When a sheet of GeSb2Te4 (R3m) (2 layers) is calculated with rVV10, the cleavage energy is 0.50 J/m2.
We ran PBE+D3(BJ) on a 2D slab of Janus SSeSn (3L) and found that its cleavage energy is 0.37 J/m2.
When a 2D slab of 2H-GaS (3L) is calculated with PBE+D3(BJ), the cleavage energy is 0.30 J/m2.
When a 2D slab of S$_{6}$Sn$_{2}$Zr (C2/m, No. 12) (layer number N = 1) is calculated with r2SCAN+D3(BJ), the cleavage energy is 0.29 J/m2.